{"compound": "Y6SnP2S3", "space_group": "C2/m", "method": "r²SCAN", "states at the Fermi level [per eV per atom]": 0.29}
{"compound": "RbLi4Ag3Cl12", "space_group": "Im-3", "method": "r²SCAN", "states at the Fermi level [per eV per atom]": 0.74}
{"compound": "Nd2Re3B6", "space_group": "C2/c", "method": "r²SCAN", "states at the Fermi level [per eV per atom]": 0.39}
{"compound": "Sr2Cu3AgP4", "space_group": "P-4m2", "method": "r²SCAN", "states at the Fermi level [per eV per atom]": 0.38}
{"compound": "Y2IrPd3In2", "space_group": "P3m1", "method": "r²SCAN", "states at the Fermi level [per eV per atom]": 0.53}
{"compound": "MnIrPtGa", "space_group": "I-4m2", "method": "r²SCAN", "states at the Fermi level [per eV per atom]": 0.20}
{"compound": "U5Ge4", "space_group": "P63/mcm", "method": "r²SCAN", "states at the Fermi level [per eV per atom]": 0.85}
{"compound": "SrPd2As2", "space_group": "P4/nmm", "method": "r²SCAN", "states at the Fermi level [per eV per atom]": 0.48}
{"compound": "CaNiSi", "space_group": "P213", "method": "r²SCAN", "states at the Fermi level [per eV per atom]": 0.20}
{"compound": "Ca2Pt7ZnP3", "space_group": "I-4m2", "method": "r²SCAN", "states at the Fermi level [per eV per atom]": 0.29}
{"compound": "LaNiSi", "space_group": "I4_1md", "method": "r²SCAN", "states at the Fermi level [per eV per atom]": 0.81}
{"compound": "Sr2MnInTe5", "space_group": "Cmc2_1", "method": "r2SCAN+rVV10", "states at the Fermi level [per eV per atom]": 0.18}
{"compound": "Ti3Fe2Ru", "space_group": "P4/mmm", "method": "r²SCAN", "states at the Fermi level [per eV per atom]": 0.37}
{"compound": "GeP", "space_group": "R-3m", "method": "r2SCAN+rVV10", "states at the Fermi level [per eV per atom]": 0.032}
{"compound": "Hf6Al2N", "space_group": "Fm-3m", "method": "r²SCAN", "states at the Fermi level [per eV per atom]": 0.90}
{"compound": "Sr3Rh4Zn4", "space_group": "I-43m", "method": "r²SCAN", "states at the Fermi level [per eV per atom]": 0.095}
{"compound": "NbV2Sn", "space_group": "Ama2", "method": "r²SCAN", "states at the Fermi level [per eV per atom]": 0.75}
{"compound": "BaNi2N4", "space_group": "Cmmm", "method": "r²SCAN", "states at the Fermi level [per eV per atom]": 0.19}
{"compound": "Zr3NbN", "space_group": "Pm-3m", "method": "r²SCAN", "states at the Fermi level [per eV per atom]": 0.57}
{"compound": "MoCoP", "space_group": "P2_1/m", "method": "r²SCAN", "states at the Fermi level [per eV per atom]": 0.39}
{"compound": "Rh12Si5", "space_group": "I4/m", "method": "r²SCAN", "states at the Fermi level [per eV per atom]": 0.83}
{"compound": "Ta2P", "space_group": "Pnnm", "method": "r²SCAN", "states at the Fermi level [per eV per atom]": 0.39}
{"compound": "CoNi2Pt9", "space_group": "P4/mmm", "method": "r²SCAN", "states at the Fermi level [per eV per atom]": 1.21}
{"compound": "AgZn4Al", "space_group": "F-43m", "method": "r²SCAN", "states at the Fermi level [per eV per atom]": 0.23}
{"compound": "Ag3TeSe2", "space_group": "C2/m", "method": "r2SCAN+rVV10", "states at the Fermi level [per eV per atom]": 0.31}
{"compound": "Pd2AuIn2", "space_group": "P4/mbm", "method": "r²SCAN", "states at the Fermi level [per eV per atom]": 0.34}
{"compound": "RuSb4", "space_group": "C2/c", "method": "r2SCAN+rVV10", "states at the Fermi level [per eV per atom]": 0.033}
{"compound": "Co14IrPt", "space_group": "P4/mmm", "method": "r²SCAN", "states at the Fermi level [per eV per atom]": 0.75}
{"compound": "RhPd3Pt4", "space_group": "I4/mmm", "method": "r²SCAN", "states at the Fermi level [per eV per atom]": 1.49}
{"compound": "ScMgPtAg", "space_group": "F-43m", "method": "r²SCAN", "states at the Fermi level [per eV per atom]": 0.54}
{"compound": "Zr4MnNiAs2", "space_group": "Pm", "method": "r²SCAN", "states at the Fermi level [per eV per atom]": 0.50}
{"compound": "VFeNi2", "space_group": "P4/mmm", "method": "r²SCAN", "states at the Fermi level [per eV per atom]": 0.73}